Ca-Zn-Sn compound Ca12Zn6Sn (Im-3, No. 204); r2SCAN meta-GGA; Ca 3d projected DOS at the Fermi level (states/eV per Ca atom) 0.51; Zn 3d projected DOS at the Fermi level (states/eV per Zn atom) 0.005; Sn 5s projected DOS at the Fermi level (states/eV per Sn atom) 0.004; Sn 5p projected DOS at the Fermi level (states/eV per Sn atom) 0.14
Sm-Rh compound Sm3Rh (Pnma, No. 62); r2SCAN meta-GGA; Sm 5d projected DOS at the Fermi level (states/eV per Sm atom) 1.00; Rh 4d projected DOS at the Fermi level (states/eV per Rh atom) 0.27
Ba-Sr compound Ba5Sr24 (R3m, No. 160); r2SCAN meta-GGA; Ba 5d projected DOS at the Fermi level (states/eV per Ba atom) 0.81; Sr 4d projected DOS at the Fermi level (states/eV per Sr atom) 0.72
Fe-Pt compound Fe5Pt (P4/mmm, No. 123); r2SCAN meta-GGA; Fe 3d projected DOS at the Fermi level (states/eV per Fe atom) 0.50; Pt 5d projected DOS at the Fermi level (states/eV per Pt atom) 0.22
V2NiSi (P4/mmm); r2SCAN meta-GGA; V 3d projected DOS at the Fermi level (states/eV per V atom) 0.73; Ni 3d projected DOS at the Fermi level (states/eV per Ni atom) 0.51; Si 3p projected DOS at the Fermi level (states/eV per Si atom) 0.14
1T-tantalum carbosulfide; r2SCAN+rVV10; Ta 5d projected DOS at the Fermi level (states/eV per Ta atom) 0.36; C 2p projected DOS at the Fermi level (states/eV per C atom) 0.11; S 3p projected DOS at the Fermi level (states/eV per S atom) 0.21
barium strontium germanide (Ba2SrGe6) (Immm, No. 71); r2SCAN meta-GGA; Ba 5d projected DOS at the Fermi level (states/eV per Ba atom) 0.22; Sr 4d projected DOS at the Fermi level (states/eV per Sr atom) 0.40; Ge 4s projected DOS at the Fermi level (states/eV per Ge atom) 0.006; Ge 4p projected DOS at the Fermi level (states/eV per Ge atom) 0.27
Cr3Se3S (Cm); r2SCAN meta-GGA; Cr 3d projected DOS at the Fermi level (states/eV per Cr atom) 0.36; Se 4p projected DOS at the Fermi level (states/eV per Se atom) 0.14; S 3p projected DOS at the Fermi level (states/eV per S atom) 0.14
Ge1 Te3 Yb1 (P-31m, No. 162); r2SCAN+rVV10; Yb 5d projected DOS at the Fermi level (states/eV per Yb atom) 0.13; Yb 4f projected DOS at the Fermi level (states/eV per Yb atom) 2.43; Ge 4s projected DOS at the Fermi level (states/eV per Ge atom) 0.021; Ge 4p projected DOS at the Fermi level (states/eV per Ge atom) 0.059; Te 5s projected DOS at the Fermi level (states/eV per Te atom) 0.009; Te 5p projected DOS at the Fermi level (states/eV per Te atom) 0.54
yttrium indium protactinium telluride (Y2In3PaTe6) (C2/m, No. 12); r2SCAN+rVV10; Y 4d projected DOS at the Fermi level (states/eV per Y atom) 0.39; In 5s projected DOS at the Fermi level (states/eV per In atom) 0.005; In 5p projected DOS at the Fermi level (states/eV per In atom) 0.031; Pa 6d projected DOS at the Fermi level (states/eV per Pa atom) 0.34; Pa 5f projected DOS at the Fermi level (states/eV per Pa atom) 1.52; Te 5s projected DOS at the Fermi level (states/eV per Te atom) 0.002
silver gold telluride (AgAuTe) (F-43m, No. 216); r2SCAN meta-GGA; Ag 4d projected DOS at the Fermi level (states/eV per Ag atom) 0.004; Au 5d projected DOS at the Fermi level (states/eV per Au atom) 0.032; Te 5s projected DOS at the Fermi level (states/eV per Te atom) 0.00; Te 5p projected DOS at the Fermi level (states/eV per Te atom) 0.10
Y-Zn-Ga compound Y3Zn3Ga2 (Cmcm, No. 63); r2SCAN meta-GGA; Y 4d projected DOS at the Fermi level (states/eV per Y atom) 0.73; Zn 3d projected DOS at the Fermi level (states/eV per Zn atom) 0.013; Ga 4s projected DOS at the Fermi level (states/eV per Ga atom) 0.015; Ga 4p projected DOS at the Fermi level (states/eV per Ga atom) 0.27
Sr-Au-In compound Sr4AuIn (C2/c, No. 15); r2SCAN meta-GGA; Sr 4d projected DOS at the Fermi level (states/eV per Sr atom) 0.68; Au 5d projected DOS at the Fermi level (states/eV per Au atom) 0.029; In 5s projected DOS at the Fermi level (states/eV per In atom) 0.034; In 5p projected DOS at the Fermi level (states/eV per In atom) 1.18
Sr-Pd-Ga compound Sr2PdGa2 (C2/m, No. 12); r2SCAN meta-GGA; Sr 4d projected DOS at the Fermi level (states/eV per Sr atom) 0.47; Pd 4d projected DOS at the Fermi level (states/eV per Pd atom) 0.21; Ga 4s projected DOS at the Fermi level (states/eV per Ga atom) 0.034; Ga 4p projected DOS at the Fermi level (states/eV per Ga atom) 0.80
Ca-Pt-Au compound Ca8Pt2Au3 (Cmmm, No. 65); r2SCAN meta-GGA; Ca 3d projected DOS at the Fermi level (states/eV per Ca atom) 0.48; Pt 5d projected DOS at the Fermi level (states/eV per Pt atom) 0.067; Au 5d projected DOS at the Fermi level (states/eV per Au atom) 0.028
MgPd2Zn2 (P4/mbm); r2SCAN meta-GGA; Pd 4d projected DOS at the Fermi level (states/eV per Pd atom) 0.18; Zn 3d projected DOS at the Fermi level (states/eV per Zn atom) 0.006
magnesium scandium tantalum nitride (MgSc2Ta3N6) (C2/m, No. 12); r2SCAN meta-GGA; Sc 3d projected DOS at the Fermi level (states/eV per Sc atom) 0.19; Ta 5d projected DOS at the Fermi level (states/eV per Ta atom) 0.69; N 2p projected DOS at the Fermi level (states/eV per N atom) 0.10
Mn3Ni5 (Cmmm); r2SCAN meta-GGA; Mn 3d projected DOS at the Fermi level (states/eV per Mn atom) 0.24; Ni 3d projected DOS at the Fermi level (states/eV per Ni atom) 0.72
lanthanum palladium germanide (La3Pd4Ge4) (Immm, No. 71); r2SCAN meta-GGA; La 5d projected DOS at the Fermi level (states/eV per La atom) 0.86; La 4f projected DOS at the Fermi level (states/eV per La atom) 0.091; Pd 4d projected DOS at the Fermi level (states/eV per Pd atom) 0.30; Ge 4s projected DOS at the Fermi level (states/eV per Ge atom) 0.024; Ge 4p projected DOS at the Fermi level (states/eV per Ge atom) 0.58
Sr-Zn compound SrZn3 (Pmmn, No. 59); r2SCAN meta-GGA; Sr 4d projected DOS at the Fermi level (states/eV per Sr atom) 0.74; Zn 3d projected DOS at the Fermi level (states/eV per Zn atom) 0.007
silver copper selenide (AgCu3Se2) (C2/m, No. 12); r2SCAN meta-GGA; Ag 4d projected DOS at the Fermi level (states/eV per Ag atom) 0.007; Cu 3d projected DOS at the Fermi level (states/eV per Cu atom) 0.017; Se 4p projected DOS at the Fermi level (states/eV per Se atom) 0.047
La-Ir compound La5Ir3 (P4/ncc, No. 130); r2SCAN meta-GGA; La 5d projected DOS at the Fermi level (states/eV per La atom) 0.87; La 4f projected DOS at the Fermi level (states/eV per La atom) 0.089; Ir 5d projected DOS at the Fermi level (states/eV per Ir atom) 0.25
strontium rhodium oxide (SrRhO2) (Cmcm, No. 63); r2SCAN meta-GGA; Sr 4d projected DOS at the Fermi level (states/eV per Sr atom) 0.027; Rh 4d projected DOS at the Fermi level (states/eV per Rh atom) 0.64; O 2p projected DOS at the Fermi level (states/eV per O atom) 0.16
Mg-Rh-Pt-Au compound Mg4RhPt2Au (R-3m, No. 166); r2SCAN meta-GGA; Rh 4d projected DOS at the Fermi level (states/eV per Rh atom) 0.94; Pt 5d projected DOS at the Fermi level (states/eV per Pt atom) 0.35; Au 5d projected DOS at the Fermi level (states/eV per Au atom) 0.14